{"formula": "HfSiO4", "sg": "I41/amd", "case": "N on O's site next to P on Si's site", "xc": "hybrid DFT (HSE06)", "pairing energy for Fermi energy at mid-gap (positive = bound) [eV]": 1.14, "pairing energy for neutral defects (positive = bound) [eV]": 5.21}
{"formula": "(10-14) O3-NaTiO₂ surface", "xc": "DFT (r2SCAN)", "γ_surf [J m⁻²]": 0.82}
{"formula": "Y₂O₂(CN₂)", "sg": "P-3m1, #164", "xc": "DFT (r2SCAN)", "r²SCAN bandgap excluding SOC [eV]": 4.37}
{"formula": "NiAgBi₄", "sg": "P4/mmm, #123", "xc": "PBEsol+DMFT", "largest persistent d-electron local moment in the paramagnet [Bohr magnetons]": 0.064, "maximum short-time (τ = 0) d-shell moment [Bohr magnetons]": 0.959, "quasiparticle mass enhancement": 1.131}
{"formula": "InGaS₃", "sg": "Cmc2₁, #36", "case": "ε_biax = -1.5% in the (010) plane", "xc": "r2SCAN+D3(BJ)", "remark": "without LO-TO splitting", "ω_max(Γ) [cm⁻¹]": 406}
{"formula": "Na3Mg2NpSe6", "sg": "C2/m", "xc": "DFT (r2SCAN)", "average partial charge on sodium by Bader partitioning [e]": 0.86, "average partial charge on magnesium by Bader partitioning [e]": 1.69, "average partial charge on neptunium by Bader partitioning [e]": 1.92, "average partial charge on selenium by Bader partitioning [e]": -1.31}
{"formula": "VFePd₄", "sg": "P4/mmm, #123", "xc": "DFT (r2SCAN)", "11 component of the elastic stiffness tensor in Voigt notation [GPa]": 282, "12 component of the elastic stiffness tensor in Voigt notation [GPa]": 90.0, "13 component of the elastic stiffness tensor in Voigt notation [GPa]": 141, "33 component of the elastic stiffness tensor in Voigt notation [GPa]": 245, "44 component of the elastic stiffness tensor in Voigt notation [GPa]": 88.7, "66 component of the elastic stiffness tensor in Voigt notation [GPa]": 33.2}
{"formula": "Sr₂SnSeS₃", "sg": "Ama2, #40", "xc": "r2SCAN and r2SCAN+rVV10", "ωLO,max [cm⁻¹]": 373}
{"formula": "V₂TiWS₈", "sg": "Pmm2, #25", "xc": "rVV10", "net magnetic moment μ [μ_B/atom]": 0.13}
{"formula": "Na₃RaAs₂", "sg": "Immm, #71", "xc": "r2SCAN+rVV10", "effective electron mass in the c direction [m₀]": 0.23, "electron effective mass along a [m₀]": 0.33, "electron effective mass along [010] [m₀]": 1.0}
{"formula": "PdRh₂Te₆", "sg": "P-31m, #162", "xc": "r2SCAN+rVV10", "layer strain upon isolation from the bulk [%]": -4.9, "stacking period per layer in the parent crystal [Å]": 5.28, "closest interlayer contact distance [Å]": 3.39}
{"formula": "Ca₂Ru₃O₈", "sg": "C2/m, #12", "xc": "DFT (r2SCAN)", "DOS effective mass md* of the conduction band [m₀]": 7.6, "NC (300 K) [cm^-3]": 5.3e+20, "splitting between the lowest CB and the next like-spin CB [eV]": 0.09, "mh [m₀]": 6.7, "mh* (DOS) [m₀]": 14, "300 K effective density of valence-band states NV [cm^-3]": 1.4e+21}
{"formula": "RuSi₂", "sg": "I4/mcm, #140", "xc": "OFR2", "V/N [A^3/atom]": 14.0}
{"formula": "KUVO₆", "sg": "P2₁/c, #14", "xc": "DFT (r2SCAN)", "bulk modulus B [GPa]": 36}
{"formula": "monoclinic CoGe(001)/double perovskite Ca₃WO₆(001)", "xc": "r2SCAN+rVV10", "shortest interfacial contact distance [Å]": 1.79}
{"formula": "NiAu3", "sg": "P4/mmm", "case": "-3% biaxial strain in the (001) plane", "xc": "hybrid DFT (HSE06)", "minimum optical phonon frequency ω_min at the Γ point (imaginary modes negative) [cm⁻¹]": 66.32}
{"formula": "GeMoO₄", "sg": "I4₁md, #109", "xc": "Boltzmann equation in r2SCAN", "remark": "without scattering by electrons or spins", "lattice thermal conductivity anisotropy ratio κ_max/κ_min at 300 K (BTE, r2SCAN)": 1.70, "r2SCAN phonon thermal conductivity κph in the direction of poorest heat conduction at 300 K [W/mK]": 18.44, "average lattice thermal conductivity at 300 K from the Boltzmann transport equation with r2SCAN [W/mK]": 22.74}
{"formula": "ScGa₇N₈", "sg": "Cm, #8", "xc": "r2SCAN shifted to the HSE06 gap", "long-wavelength limit of the optical refractive index n∞": 2.27, "ε∞": 5.14, "refractive index at 589 nm": 2.34, "Δn (long-wavelength limit)": 0.018, "birefringence at 589 nm": 0.021, "Abbe no.": 23}
{"formula": "(101) Pd₃ZnIn₂ surface", "sg": "P4/mmm, #123", "case": "slab thickness = 12.0 Å", "xc": "DFT (r2SCAN)", "γ_surf [J m⁻²]": 1.31}
{"formula": "BaRh₄B", "sg": "P6/mmm, #191", "xc": "DFT (r2SCAN)", "Re εr at 633 nm wavelength": -6.4, "imaginary part of the dielectric constant at a wavelength of 633 nm": 25}
{"formula": "P-3m1 PtSe2(0001) on I4/mcm W5Si3(110)", "xc": "r2SCAN+rVV10", "ideal work of separation [J m⁻²]": 1.73, "shortest interfacial contact distance [Å]": 2.56, "contact potential across the interface [eV]": 0.247}
{"formula": "GaZr2CS2", "sg": "P-3m1", "xc": "DFT (r2SCAN)", "net magnetic moment μ [μ_B/atom]": 0.00}
{"formula": "cinnabar-type HgTe", "case": "+2% biaxial strain in (11-20), no Poisson relaxation", "xc": "DFT (r2SCAN)", "ΔE vs. the undeformed cell [meV/atom]": 2.735, "mean in-plane stress (negative in compression) [GPa]": 0.631}
{"formula": "CsAg₂TcCl₈", "sg": "P-1, #2", "xc": "r2SCAN+rVV10", "calculated bandgap [eV]": 0.09}